Computed values

r²SCAN gives Mg$_2$TiH$_6$ in Immm, orthorhombic a unit cell volume of 146.0 Å³ and a number of atoms in the cell of 18.

r2SCAN+rVV10 gives Na$_2$TlHoBr$_6$ in R3, rhombohedral a unit cell volume (hexagonal axes) of 962.4 Å³ and a number of atoms in the cell of 30.

r2SCAN+U gives Sr10Mg2Fe3Mo5O30 in P-1 a unit cell volume (Z = 1) of 617.0 Å³.

r2SCAN+rVV10 predicts that Ac$_3$AlS$_6$ in Cmc2$_1$, orthorhombic has a unit cell volume of 1128 Å³, a number of atoms in the cell of 40 and a volume per atom of 28.19 Å³.